* CsSrH3 in #221: DFT (r2SCAN) H2 removal energy averaged over the entire H2 content 1.67 eV per molecule, total mass fraction releasable as H2 1.35 %